Simulation summary

Calculations on CeTi2O5 in P-1 with r2SCAN+U yield an energy of formation of -3.42 eV per atom.
Calculations on CaAgSn₂ intermetallic in P4/nmm, #129 (on the lattice of CaAgBi2) with SOGGA yield a density of states within about 0.2 eV of the Fermi level of 0.512 states/eV per atom.
With HSE06 + spin-orbit coupling, we obtain for Bi₄As₂S₃ in P-3m1, #164 a undoped conductivity over relaxation time (a, 300 K) of 0.62 ×10¹⁸ per Ω m s, a undoped conductivity over relaxation time (a, 600 K) of 3.3 ×10¹⁸ per Ω m s, a undoped conductivity over relaxation time (a, 900 K) of 6.7 ×10¹⁸ per Ω m s, a undoped conductivity over relaxation time (c, 300 K) of 0.030 ×10¹⁸ per Ω m s, a undoped conductivity over relaxation time (c, 600 K) of 0.17 ×10¹⁸ per Ω m s and a undoped conductivity over relaxation time (c, 900 K) of 0.59 ×10¹⁸ per Ω m s.
Calculations on Mn4CoCu3Zn8 in Fmmm with SevenNet-0 (machine-learned potential) (remark: doubtful: it relaxed to a cell whose proportions differ from the given one's by over 8%) yield a shear modulus (Hill average) of 20.27 GPa, a Young's modulus (Hill average) of 56.51 GPa, a highest zone-centre vibration of the computed cell of 202.3 cm⁻¹, a Poisson's ratio (Hill average) of 0.394, a longitudinal speed of sound in a polycrystal of 3.857 km/s and a transverse speed of sound in a polycrystal of 1.614 km/s.